DFT results

Within r²SCAN + spin-orbit coupling, tetragonal Mn₆NiPt (space group P4/mmm) is found to have a spin magnetization of 0.84 T.